According to r2SCAN meta-GGA, Sn2Sb2O4ICl (Amm2) has a unit cell volume of 405.8 Å³, a number of formula units Z of 2 and a volume per atom of 20.29 Å³. According to r2SCAN+U, Sr5V3O13 (P63/m) has a unit cell volume of 652.7 Å³ and a number of atoms in the cell of 42. At the r2SCAN meta-GGA level, hexagonal ZnOs (P6̄m2) shows a unit cell volume of 27.68 Å³ and a number of atoms in the cell of 2. At the r2SCAN meta-GGA level, La2Ti3O9 (C2/m) shows a unit cell volume of 699.4 Å³, a number of atoms in the cell of 56 and a volume per atom of 12.49 Å³.